When amorphous 81.8In<sub>2</sub>O<sub>3</sub>·18.2SiO<sub>2</sub> is calculated with r2SCAN+rVV10 (remark: a learned potential made the glass), the phonon entropy S<sub>ph</sub> (T = 300 K) is 2.62 k_B per atom and the zero-point energy is 64.8 meV/atom. We ran r2SCAN+rVV10 on amorphous 34SiO<sub>2</sub>·7TiO<sub>2</sub>·59TeO<sub>2</sub> (remark: a learned potential made the glass) and found that its phonon entropy S<sub>ph</sub> (T = 300 K) is 2.44 k_B per atom and its zero-point energy is 77.0 meV/atom. We ran r2SCAN+rVV10 on amorphous Hf<sub>0.9</sub>Al<sub>0.05</sub>La<sub>0.05</sub>O<sub>0.78</sub>N<sub>0.78</sub> (remark: a learned potential made the glass) and found that its phonon entropy S<sub>ph</sub> (T = 300 K) is 2.50 k_B per atom and its zero-point energy is 67.8 meV/atom. When amorphous 92HfO<sub>2</sub>·8GeO<sub>2</sub> is calculated with r2SCAN+rVV10 (remark: a learned potential made the glass), the phonon entropy S<sub>ph</sub> (T = 300 K) is 2.42 k_B per atom and the zero-point energy is 68.5 meV/atom. When amorphous 58ZrO<sub>2</sub>·37PbO·5BaO is calculated with r2SCAN+rVV10 (remark: a learned potential made the glass), the phonon entropy S<sub>ph</sub> (T = 300 K) is 2.98 k_B per atom and the zero-point energy is 57.2 meV/atom. We ran r2SCAN+rVV10 on amorphous Al<sub>0.47</sub>Y<sub>0.26</sub>Si<sub>0.14</sub>B<sub>0.13</sub>O<sub>0.92</sub>N<sub>0.433</sub> (remark: a learned potential made the glass) and found that its phonon entropy S<sub>ph</sub> (T = 300 K) is 1.78 k_B per atom and its zero-point energy is 91.3 meV/atom. When amorphous Ge<sub>18</sub>Te<sub>32</sub>Se<sub>50</sub> is calculated with r2SCAN+rVV10 (remark: a learned potential made the glass), the phonon entropy S<sub>ph</sub> (T = 300 K) is 5.30 k_B per atom and the zero-point energy is 24.1 meV/atom. We ran r2SCAN+rVV10 on amorphous C70H30 at 2.146 g/cm³ (remark: a learned potential made the glass) and found that its phonon entropy S<sub>ph</sub> (T = 300 K) is 0.572 k_B per atom and its zero-point energy is 212 meV/atom. We ran r2SCAN+rVV10 on amorphous Sb24Se76 (remark: a learned potential made the glass) and found that its phonon entropy S<sub>ph</sub> (T = 300 K) is 5.44 k_B per atom and its zero-point energy is 22.5 meV/atom. We ran DFT (r2SCAN) on amorphous Zr<sub>41</sub>Be<sub>23</sub>Ti<sub>14</sub>Cu<sub>12</sub>Ni<sub>10</sub> (remark: a learned potential made the glass) and found that its phonon entropy S<sub>ph</sub> (T = 300 K) is 3.67 k_B per atom and its zero-point energy is 40.2 meV/atom. We ran r2SCAN+rVV10 on amorphous 92Al<sub>2</sub>O<sub>3</sub>·8Sc<sub>2</sub>O<sub>3</sub> (remark: a learned potential made the glass) and found that its phonon entropy S<sub>ph</sub> (T = 300 K) is 1.60 k_B per atom and its zero-point energy is 89.8 meV/atom. When amorphous Fe65Zr15B11C9 is calculated with DFT (r2SCAN) (remark: a learned potential made the glass), the phonon entropy S<sub>ph</sub> (T = 300 K) is 3.15 k_B per atom and the zero-point energy is 47.2 meV/atom. When amorphous Ge30Nb26Ta24Hf20 oxide is calculated with r2SCAN+rVV10 (remark: a learned potential made the glass), the phonon entropy S<sub>ph</sub> (T = 300 K) is 2.37 k_B per atom and the zero-point energy is 73.3 meV/atom. When amorphous Fe51B20Ni18Nb11 is calculated with DFT (r2SCAN) (remark: a learned potential made the glass), the phonon entropy S<sub>ph</sub> (T = 300 K) is 3.09 k_B per atom and the zero-point energy is 47.5 meV/atom. We ran r2SCAN+rVV10 on amorphous (HfO<sub>2</sub>)<sub>0.78</sub>(ZrO<sub>2</sub>)<sub>0.22</sub> (remark: a learned potential made the glass) and found that its phonon entropy S<sub>ph</sub> (T = 300 K) is 2.39 k_B per atom and its zero-point energy is 67.8 meV/atom. We ran r2SCAN+rVV10 on amorphous 63SnO<sub>2</sub>·27GeO<sub>2</sub>·10ZnO (remark: a learned potential made the glass) and found that its phonon entropy S<sub>ph</sub> (T = 300 K) is 2.37 k_B per atom and its zero-point energy is 70.8 meV/atom. When amorphous 84SiO<sub>2</sub>·16TiO<sub>2</sub> is calculated with r2SCAN+rVV10 (remark: a learned potential made the glass), the phonon entropy S<sub>ph</sub> (T = 300 K) is 1.79 k_B per atom and the zero-point energy is 100 meV/atom. When amorphous 60In<sub>2</sub>O<sub>3</sub>·40SiO<sub>2</sub> is calculated with r2SCAN+rVV10 (remark: a learned potential made the glass), the phonon entropy S<sub>ph</sub> (T = 300 K) is 2.43 k_B per atom and the zero-point energy is 72.3 meV/atom. When amorphous Zr51Y49 is calculated with DFT (r2SCAN) (remark: a learned potential made the glass; some cells are partly ordered), the phonon entropy S<sub>ph</sub> (T = 300 K) is 5.15 k_B per atom and the zero-point energy is 21.4 meV/atom. When amorphous 31.6Ta<sub>2</sub>O<sub>5</sub>·52.6HfO<sub>2</sub>·15.8SiO<sub>2</sub> is calculated with r2SCAN+rVV10 (remark: a learned potential made the glass), the phonon entropy S<sub>ph</sub> (T = 300 K) is 2.37 k_B per atom and the zero-point energy is 74.2 meV/atom. When amorphous Ge<sub>20</sub>Te<sub>38</sub>S<sub>42</sub> is calculated with r2SCAN+rVV10 (remark: a learned potential made the glass; the alloy has partly unmixed), the phonon entropy S<sub>ph</sub> (T = 300 K) is 4.67 k_B per atom and the zero-point energy is 32.5 meV/atom. When amorphous Al<sub>0.77</sub>Si<sub>0.23</sub>O<sub>0.646</sub>N<sub>0.646</sub> is calculated with r2SCAN+rVV10 (remark: a learned potential made the glass), the phonon entropy S<sub>ph</sub> (T = 300 K) is 1.43 k_B per atom and the zero-point energy is 97.0 meV/atom. We ran r2SCAN+rVV10 on amorphous Hf57Si24Mg19 oxide (remark: a learned potential made the glass) and found that its phonon entropy S<sub>ph</sub> (T = 300 K) is 2.19 k_B per atom and its zero-point energy is 77.3 meV/atom. When amorphous Si<sub>0.67</sub>Al<sub>0.33</sub>O<sub>0.956</sub>N<sub>0.586</sub> is calculated with r2SCAN+rVV10 (remark: a learned potential made the glass), the phonon entropy S<sub>ph</sub> (T = 300 K) is 1.46 k_B per atom and the zero-point energy is 103 meV/atom. We ran r2SCAN+rVV10 on amorphous 50ZrO<sub>2</sub>·30TiO<sub>2</sub>·20PbO (remark: a learned potential made the glass) and found that its phonon entropy S<sub>ph</sub> (T = 300 K) is 2.50 k_B per atom and its zero-point energy is 65.8 meV/atom. We ran r2SCAN+rVV10 on amorphous Ge27S73 (remark: a learned potential made the glass) and found that its phonon entropy S<sub>ph</sub> (T = 300 K) is 3.70 k_B per atom and its zero-point energy is 43.5 meV/atom. We ran r2SCAN+rVV10 on amorphous C39Si31N30 at 3.157 g/cm³ (remark: a learned potential made the glass) and found that its phonon entropy S<sub>ph</sub> (T = 300 K) is 0.987 k_B per atom and its zero-point energy is 128 meV/atom. We ran r2SCAN+rVV10 on amorphous In<sub>10</sub>Ge<sub>8</sub>As<sub>50</sub>Se<sub>32</sub> (remark: a learned potential made the glass) and found that its phonon entropy S<sub>ph</sub> (T = 300 K) is 4.77 k_B per atom and its zero-point energy is 26.9 meV/atom. When amorphous As<sub>9</sub>Sb<sub>19</sub>Se<sub>72</sub> is calculated with r2SCAN+rVV10 (remark: a learned potential made the glass), the phonon entropy S<sub>ph</sub> (T = 300 K) is 5.33 k_B per atom and the zero-point energy is 23.3 meV/atom. When amorphous Si<sub>11</sub>C<sub>59</sub>O<sub>10</sub>H<sub>20</sub> (2.711 g/cm3) is calculated with r2SCAN+rVV10 (remark: a learned potential made the glass; the glass is under strong stress), the phonon entropy S<sub>ph</sub> (T = 300 K) is 0.740 k_B per atom and the zero-point energy is 182 meV/atom. We ran r2SCAN+rVV10 on amorphous Ge<sub>29</sub>Sb<sub>18</sub>S<sub>53</sub> (remark: a learned potential made the glass) and found that its phonon entropy S<sub>ph</sub> (T = 300 K) is 4.15 k_B per atom and its zero-point energy is 35.2 meV/atom. We ran r2SCAN+rVV10 on amorphous 93SiO<sub>2</sub>·7Al<sub>2</sub>O<sub>3</sub> (remark: a learned potential made the glass; the cells have voids) and found that its phonon entropy S<sub>ph</sub> (T = 300 K) is 1.67 k_B per atom and its zero-point energy is 103 meV/atom.